Within r2SCAN, Rh9WTi2 (space group #160) is found to have an elastic stiffness C11 of 478 GPa, an elastic stiffness C12 of 171 GPa, an elastic stiffness C13 of 158 GPa, an elastic stiffness C33 of 514 GPa, an elastic stiffness C44 of 116 GPa and an elastic stiffness C14 of -8.5 GPa.

Within r2SCAN+rVV10, SbTe (space group #164) is found to have a density ρ of 6.39 g/cm3, a cohesive energy of 2.76 eV atom⁻¹ and a DOS at EF of 0.019 per eV per atom.

Rh4TiY2P3 (space group #115) was studied in r2SCAN, where its imaginary part of the interband dielectric function at 3 eV equals 16 and its imaginary part of the interband dielectric function at 5 eV equals 8.6.

Within r2SCAN, a (100)-oriented surface of AlPtSi (space group #216) (outermost layer AlSi, subsurface Pt) is found to have a vacuum work function of 4.47 eV.